MnAlSbS [R3m] by DFT-LDA (remark: not the ground state) => DOS near E$_F$ (about ±0.2 eV) 0.220 states/eV per atom, mean Fermi velocity ⟨v$_F$⟩ 1.461 10⁵ m/s, spin polarisation in the vicinity of the Fermi level -75.36 %, largest atomic spin magnetic moment 4.155 μB
ZnInSb [Pnma] by r2SCAN+rVV10 => average volume of zinc atoms by Bader partitioning 16.5 Å^3, average volume of indium atoms by Bader partitioning 25.6 Å^3, average volume of antimony atoms by Bader partitioning 31.3 Å^3
Hg$_3$SeS$_2$ [Cc] by r2SCAN+SOC (remark: The undoped crystal's own electrons and holes change the coefficient by 10 μV/K or more up to 10¹⁹ per cm³ at 300 K, up to 10²⁰ at 600 K and up to 10²⁰ at 900 K, and the second set's often at heavier doping and lower temperature too. Those values, of which some even have their sign reversed, hang on the overlap, and on giving electrons and holes the same relaxation time. r2SCAN can close a real gap) => 300 K thermoelectric power (TEP) without doping -45 μV K⁻¹, 600 K thermoelectric power (TEP) without doping -38 μV K⁻¹, 900 K thermoelectric power (TEP) without doping -32 μV K⁻¹
LaCuO$_2$ [P6$_3$/mmc], at 600 K by r2SCAN meta-GGA => ω at 50% κ$_{ph}$ accumulation 43 cm^-1, ω at 90% κ$_{ph}$ accumulation 120 cm^-1